Simulation summary

With DFT (r2SCAN), we obtain for Zn₃Cd₂SSe₄ (No. 160) a conventional cell volume (hexagonal axes) of 732.2 Å³ and a number of formula units Z of 3.